1. KTiI3 [P1]: r²SCAN+U+rVV10 net magnetic moment μ 0.1 μB per atom
2. Nb8InC4 [C2/m]: r2SCAN net magnetic moment μ 0.0 μB per atom
3. La3Co2Si2 [Pbcm]: r2SCAN net magnetic moment μ 0.0 μB per atom
4. Cu2Si2S3O3 [Pmm2]: r²SCAN+SOC net magnetic moment μ 0.1 μB per atom